formula  space group  case  theory  result  measured
Eu2O2S  P-3m1  -  r2SCAN meta-GGA  G-modulus 56.3 GPa; Young's modulus 143 GPa; ν 0.27; density ρ 6.95 g/cm³; B 103 GPa; universal anisotropy 0.12  density 7.04 g/cm³ (hexagonal)
Sc2Ba2O5  Pbam  (110) surface, top layer O, then BaSc  r2SCAN meta-GGA  directionally averaged tensile surface stress 0.7 N/m  -